Simulation summary

Formula & Space group & Case & Method & Result \\
\hline
Cu1 Ga1 La1 & P$\bar{6}$m2 & - & r2SCAN & unscreened Drude plasma energy 3.06 eV; energy of the lowest plasmon mode 12.66 eV; Q$_{LSP}$ (−ε′/ε″) at 633 nm 0.33; solar energy absorption of an opaque layer 44 %; T$_{vis}$ of a 10 nm film 32 %; spectral width of the indefinite-permittivity range 0.00 eV \\
wurtzite ZnO & P63mc & -1% uniaxial strain along [1-100] & HISS & softest optical mode frequency at q = 0 (negative if unstable) 102.0 cm-1 \\
Ag1 Co4 Nb1 & F$\bar{4}$3m & - & PET-OMat-S (machine-learned potential) & average volume per atom 12.8 Å³/atom \\
Ni1 Ru1 Sb2 Ti2 & I$\bar{4}$2d & - & r2SCAN & bulk-to-shear modulus ratio 2.15; longitudinal acoustic velocity 5.62 km s⁻¹; v$_{t}$ 3.01 km s⁻¹; average sound velocity 3.36 km s⁻¹; Debye characteristic temperature 381 K; amorphous limit of the lattice thermal conductivity 0.94 W/(m K) \\
Al3 Ca4 Sn1 & Pmm2 & - & r2SCAN & L* 74; redness (a*) 7; CIELAB b* 4; chroma (C*$_{ab}$) 9 \\
perovskite BaZrS3 & Pnma & interstitial H, in the growth that favours it most & r2SCAN+rVV10 with HSE06 band edges & ΔE$_{f}$(q = +1) with the Fermi energy at the VBM -0.27 eV; ΔE$_{f}$(q = 0) with the Fermi energy at the VBM 1.54 eV; ΔE$_{f}$(q = -1) with the Fermi energy at the VBM 3.88 eV \\
Ca3Bi2Sb & P63/mcm & - & r2SCAN+rVV10 & unscreened Drude plasma energy 4.78 eV; smallest principal Drude plasma energy ħω_p 1.56 eV; energy of the lowest plasmon mode 5.69 eV; solar energy absorption of an opaque layer 56 %; spectral width of the indefinite-permittivity range 1.49 eV \\
Al1 Ga3 In2 N6 & P3m1 & - & r2SCAN & electron effective mass 0.15 m₀ \\
Ba1 Ca1 Mg2 Rh1 & P4/mmm & - & r2SCAN & Ca quadrupolar coupling magnitude 4.68 MHz; highest nuclear quadrupole resonance frequency of calcium 1.00 MHz; EFG tensor eigenvalue V$_{zz}$ for Mg -2.99 ×10²¹ V/m²; Mg quadrupolar coupling magnitude 14.4 MHz; highest nuclear quadrupole resonance frequency of magnesium 4.29 MHz \\
Au2 Ba8 In3 & Cmmm & - & r2SCAN & L* 77; redness (a*) -1; CIELAB b* 4; chroma (C*$_{ab}$) 4 \\
Fe1 O2 Zn1 & P$\bar{4}$m2 & - & r2SCAN+U & average volume per atom 12.1 Å³/atom \\
stannite Cu$_{2}$CdGeTe$_{4}$(001) covered by trigonal ZrS$_{2}$(0001) & - & - & r2SCAN+rVV10 with HSE06 band edges & band offset VBM(ZrS$_{2}$) − VBM(Cu$_{2}$CdGeTe$_{4}$) -1.15 eV; band offset CBM(ZrS$_{2}$) − CBM(Cu$_{2}$CdGeTe$_{4}$) -0.000181 eV \\